DFT results

At the r²SCAN+rVV10 with HSE06 band edges level, Fm-3m KBr(100) on P212121 BaSiO3(001) shows a valence band discontinuity ΔEv (positive if higher in KBr) of 0.203 eV and a conduction band discontinuity ΔEc (positive if higher in KBr) of -0.741 eV.